Computed values

HSE06 gives a disordered solid solution of Mo(Se₁₋ₓSₓ)₂ (x = 0.375) in P6₃/mmc a gaps to the conduction edge at other points (K) of 1.53 eV.

HSE06 gives a disordered solid solution of CuAlₓGa₁₋ₓS₂ (x = 0.75) in I-42d a gaps to the conduction edge at other points (zone-boundary point k = (0, 0, 1)) of 3.27 eV.

HSE06 gives a disordered solid solution of ZrGeₓSi₁₋ₓO₄ (x = 0.1) in I4₁/a a gaps to the conduction edge at other points (near k = (0, 0, 0.64)) of 6.13 eV and a gaps to the conduction edge at other points (near k = (0.55, 0.13, 0.02)) of 6.13 eV.

HSE06 gives a disordered solid solution of CaSnₓZr₁₋ₓO₃ (x = 0.75) in Pnma a gaps to the conduction edge at other points (near k = (0, 0.28, 0)) of 5.07 eV.